First-principles data

Task: estimate the r2SCAN meta-GGA result for LiZr8Nb7C16 (space group P-1).
Answer: unit-cell volume 386.9 Å³ and number of atoms in the cell 32

Task: estimate the HSE06 hybrid DFT result for SrPd2P2 (space group P4/mmm).
Answer: unit-cell volume 88.80 Å³ and number of atoms in the cell 5

Q: What does DFT (PBE) give for ZrNb2N3 (space group Immm)?
A: The unit-cell volume (12 atoms) is 135.0 Å³ and the volume per atom is 11.25 Å³.

Task: estimate the r²SCAN+D3(BJ) result for Mg2In2O3Te2 (space group P-3m1).
Answer: unit-cell volume (9 atoms) 163.5 Å³